Within r2SCAN+rVV10, InSbSe (P2₁/m) is found to have a magnetic moment per atom of 0.00 μB/atom.
Bi24V2O41 (P222) was studied in r2SCAN, where its Bi 6s orbital occupancy per atom equals 1.7, its mean energy of the filled bismuth 6s states measured from the valence band edge equals -8.82 eV, its Bi 6p orbital occupancy per atom equals 1.4, its mean energy of the filled bismuth 6p states measured from the valence band edge equals -4.02 eV, its V 3d orbital occupancy per atom equals 3.0 and its mean energy of the filled vanadium 3d states measured from the valence band edge equals -3.99 eV.
When SnSe (Pnma) is measured, the hole mass is 0.15 m_e (orthorhombic, distorted NaCl). Within LDA, alpha-SnSe (Pnma) is found to have a median energy of optical transitions of 2.596 eV and a hole eff. mass (directional harmonic avg.) of 0.218 m_0.
Within r2SCAN with the coupling to phonons, Mg3B4O (R-3m) is found to have a Sommerfeld constant γ from r2SCAN of 5.49 mJ/(mol K²).
Within r2SCAN + spin-orbit coupling, holes in Zn₂Sn₃O₈ (C2/m) is found to have a Seebeck coefficient S at T = 600 K and doping concentration 1e+18 cm⁻³ of 807 μV K⁻¹, a Seebeck coefficient S at T = 600 K and doping concentration 1e+19 cm⁻³ of 609 μV K⁻¹, a Seebeck coefficient S at T = 600 K and doping concentration 1e+20 cm⁻³ of 411 μV K⁻¹ and a Seebeck coefficient S at T = 600 K and doping concentration 1e+21 cm⁻³ of 218 μV K⁻¹.
Within r2SCAN, PtAu2Zn6 (Fmmm) is found to have a NN Zn–Zn separation of 2.65 angstrom, a distance between the nearest gold and zinc atoms of 2.67 angstrom and a distance between the nearest platinum and zinc atoms of 2.69 angstrom.
Within r2SCAN, Na₂PdSe₂ (Cmc2₁) (remark: signs depend on the cell's orientation) is found to have a r51^el of -3.43 pm/V, a r33^el of -1.16 pm/V, a r13^el of -1.97 pm/V, a r42^el of 0.66 pm/V and a r23^el of 0.83 pm/V.
Within r2SCAN, Sr₂AgPtO₆ (P2₁/c) is found to have an avg. Bader charge (Ag) of 1.08 e, an avg. Bader charge (Sr) of 1.64 e, an avg. Bader charge (Pt) of 1.86 e and an avg. Bader charge (O) of -1.04 e.
Within r2SCAN, F on O's site next to Nb on Hf's site in monoclinic HfO2 (P21/c) is found to have an Eb ((F_O–Nb_Hf)•• formed from F_O• + Nb_Hf•, energy cost of separating the pair) of -0.32 eV, an Eb ((F_O–Nb_Hf)• formed from F_O• + Nb_Hf×, energy cost of separating the pair) of 0.02 eV and an Eb ((F_O–Nb_Hf)× formed from F_O• + Nb_Hf′, energy cost of separating the pair) of 0.42 eV.
ordered Na₀.₂₅Li₀.₇₅NH₂ (I-4) was studied in HSE06, where its theoretical bandgap equals 4.17 eV.
Within r2SCAN+rVV10, amorphous Si₂₃.₁La₆.₉Zr₄.₅O₆₅.₅ (remark: a learned potential made the glass) is found to have a k_min(300 K) in the Cahill-Pohl model of 0.94 W/m·K, a high-temperature amorphous limit of thermal conductivity (Cahill–Pohl) of 1.0 W/m·K, a longitudinal sound velocity vl of 5.18 km/s and a transverse sound speed cT of 2.91 km/s.
CaNiIn₂O₅ (C2/m) was studied in r2SCAN+U, where its ΔHf equals -2.07 eV/atom.